DFT results

Within r2SCAN+rVV10, CaEuI4 (#10) is found to have an average net Bader charge per Ca atom of 1.52 e, an average net Bader charge per Eu atom of 1.46 e and an average net Bader charge per I atom of -0.75 e.
the Hf3Te2(001) (I4/mmm)/SrCuAs(10-10) (P6_3/mmc) interface was studied in r2SCAN+rVV10 with HSE06 band edges (remark: this method failed a lab check: a barrier's change between two metals on one substrate), where its φBn equals 0.71 eV and its φBp equals -0.19 eV.